Calculated properties

crystal; space group; case; theory; remark; result
ordered Mg0.5Hg0.5S; Pna21, orthorhombic; -; r2SCAN; -; "electron Fröhlich coupling constant 1.05; electron polaron stabilization energy 30 meV; electron-polaron mass m_pol 0.26 m_e; Fröhlich polaron coupling constant for holes 2.47; stabilisation energy of the hole polaron 71 meV; polaron-renormalised hole mass 2.3 m_e"
EuUBr6; C2/c, monoclinic; -; r2SCAN+rVV10; -; "number of 5d electrons per europium atom in filled states 1.3; number of 4f electrons per europium atom in filled states 6.7; europium 4f band centre (filled states only, Fermi level at zero) -0.38 eV; number of 6d electrons per uranium atom in filled states 2.1; number of 5f electrons per uranium atom in filled states 2.9; uranium 5f band centre (filled states only, Fermi level at zero) -1.10 eV"
rock-salt ScN; Fm-3m; (110) surface, ending in ScN over ScN; r2SCAN; -; "E − E_VBM of occupied surface states 0.11 eV; isotropic part of the surface stress tensor (positive for tension) 0.5 N/m"
Zn4FeAlO7; P2/m, monoclinic; -; r2SCAN+U; -; cell volume per atom 16.9 Å³/atom
Ca2CrTiO6; P21/c; -; r2SCAN+U; -; "zz component of the Ca electric-field-gradient tensor in its principal axis system -1.89 ×10²¹ V/m²; asymmetry parameter η of the Ca EFG tensor 0.84; magnitude of CQ(Ca) 1.86 MHz; position of the highest-frequency peak in the calcium NQR spectrum 0.369 MHz; zz component of the Cr electric-field-gradient tensor in its principal axis system -7.84 ×10²¹ V/m²; asymmetry parameter η of the Cr EFG tensor 0.08"
Zr4HfAlN6; C2/m; -1% biaxial strain in the (001) plane; PET-OMAD-S (machine-learned potential); -; cell volume per atom 12.4 Å³/atom
GaSiPN4; R3, rhombohedral; -; r2SCAN; -; cell volume per atom 10.8 Å³/atom
BiIn2Se4; P4/nnc; -; r2SCAN+rVV10; -; "lattice vibrational free energy at 50 K 21 meV/atom; lattice vibrational free energy at 100 K 14 meV/atom; lattice vibrational free energy at 200 K -13 meV/atom; lattice vibrational free energy at 298 K -52 meV/atom; lattice vibrational free energy at 600 K -216 meV/atom; lattice vibrational free energy at 1000 K -493 meV/atom"
Zr2CoCuZn; P21/m; -; r2SCAN; -; DOS at EF 0.70 per eV per atom
HfCuGe; P63/mmc, hexagonal; -; r2SCAN; -; "CIELAB lightness L* 77; a* 2; CIELAB b* (+ yellow, − blue) 6; C* (CIELAB color) 6"
YCoC; P42/mmc, tetragonal; temperature: 600 K; r2SCAN; -; "third-order force as a percentage of the second-order force for classical thermal displacements 21; percent 4-phonon contribution to τ⁻¹ of heat-carrying phonons 19; coherence contribution to lattice thermal conductivity in percent 2"
LiZnI3; P1, triclinic; -; r2SCAN+rVV10; -; "shear modulus μ 7 GPa; elastic modulus (E) 17 GPa"
ordered GaSb0.75As0.25; P-43m, cubic; n-type carriers; r2SCAN + spin-orbit coupling; The undoped crystal's own electrons and holes change the coefficient by 10 μV/K or more up to 10¹⁹ per cm³ at 300 K, up to 10¹⁹ at 600 K and up to 10¹⁹ at 900 K, and the second set's often at heavier doping and lower temperature too. Those values hang on the overlap, and on giving electrons and holes the same relaxation time. r2SCAN can close a real gap. HSE06 gives these bands a gap of 0.27 eV; "maximum S²σ/τ at 300 K 1.3 ×10¹⁰ W/(m K² s); maximum S²σ/τ at 600 K 5.9 ×10¹⁰ W/(m K² s); maximum S²σ/τ at 900 K 14 ×10¹⁰ W/(m K² s)"
Ni2AuCuN; P4/mmm, tetragonal; -; LAK; -; mean density of states in a window of roughly ±0.4 eV centred on EF 0.549 states/eV per atom
ordered ScPtSb0.5As0.5; Pm, monoclinic; -; r2SCAN; -; "electron effective mass along a direction 7° from [10−1] 0.076 m_e; b-axis electron effective mass 0.078 m_e; electron effective mass along a direction 7° from [101] 0.079 m_e"
Ba3ThSe7; Imm2; -; r2SCAN + spin-orbit coupling; -; "spin splitting of the valence band 71 meV; spin splitting of the conduction band 0.00 meV; SOC-induced spin-splitting parameter α (conduction band) 0.06 eV Å"
NaAg3HfTe4; P-43m; (111) surface; r2SCAN; -; E_surf 0.39 J/m²
Ba4Ta3VO12; Im-3m, cubic; -; r2SCAN+U; -; "magnitude of CQ(Ta) 2325 MHz; position of the highest-frequency peak in the tantalum NQR spectrum 498 MHz; zz component of the V electric-field-gradient tensor in its principal axis system 0.00 ×10²¹ V/m²"
Ti3O3N2; Cmcm, orthorhombic; hydrogen interstitial (H_i); DD-RSH-CAM; -; "(+/0) charge transition level above the VBM 3.23 eV; (+/0) charge transition level below the CBM 0.01 eV"
Cr19O48; P-1, triclinic; -; r2SCAN+U; -; cell volume per atom 15.6 Å³/atom
ordered Ga0.25Al0.75Sb0.75As0.25; Pm, monoclinic; -; PBEsol; -; cell volume per atom 27.5 Å³/atom
ZrV0.5Mn0.5P; Pnma; random alloy; r2SCAN; -; "heat of mixing 23.3 meV/atom; symmetric Margules parameter W 0.279 eV per shared site; net spin magnetic moment per atom 0.40 μ_B/atom; crystal density 6.37 g/cm^3; (V − V_Vegard)/V_Vegard 1.2 %"
BaMnBr4; I41/amd, tetragonal; -; HSE06; -; largest magnitude of the magnetisation integrated over one Mn-centred atomic sphere 4.42 μB
Rb2ZnSnTe4; I-42m, tetragonal; with the lattice vectors of Rb2ZnGeTe4; PBE0; -; minimum optical phonon frequency ω_min at the Γ point (imaginary modes negative) 46.79 cm⁻¹
CoSb2O6; P42/mnm; at 300 K; r2SCAN+U; -; "frequency below which phonons contribute 50% of κL in 100 nm grains 118 cm⁻¹; frequency below which phonons contribute 90% of κL in 100 nm grains 248 cm⁻¹"
ordered CaZnSi0.25Ge0.75; Imm2, orthorhombic; -; r2SCAN; -; "crystal density 4.304 g/cm^3; average nearest-neighbour interatomic distance 2.690 Å; cell parameter a 4.239 Å; unit-cell edge length b 16.55 Å; lattice parameter c 7.345 Å; average distance d_avg from Si to the 3 nearest atoms 2.426 Å"
Y6WO12; R-3, rhombohedral; -; r2SCAN; -; "self-trapping energy of the electron polaron 0.87 eV; electron polaron level below the CBM 1.84 eV"
BiMn3(IO3)(SeO3)7; P1, triclinic; -; HSE06; -; calculated Eg 2.06 eV
Mg2Te2O7; Cm, monoclinic; vacant oxygen site (VO), site 4b, x/a = 0.39, y/b = 0.19, z/c = 0.68; r2SCAN with HSE06 band edges; "further charges may be stable; From another starting structure this defect rearranged the whole cell, so a lower form exists, its energies are upper limits, and its levels may be wrong"; emission FWHM at 300 K for electron capture in charge state +2 0.70 eV
TiSnPtS6; R3; at 2 GPa; PBEsol+DMFT; -; "largest lasting magnetic moment of any d shell in the paramagnetic regime 0.000 μB; largest instantaneous d-electron local moment 1.400 μB"
NiPt4Cu; P4/mmm, tetragonal; -; r2SCAN; -; DOS at EF 0.67 per eV per atom
CrPaSb2O8; Cmmm, orthorhombic; -; r2SCAN+U; -; total magnetic moment per atom 0.00 μ_B/atom